HoNi2B2 (11-1) surface in C2/c, non-spin-polarized
functional: r2SCAN
γ_surf: 1.9 J/m2

Hf2Ge in I4/mcm, (001) surface
functional: r2SCAN
γ_surf: 2.2 J/m2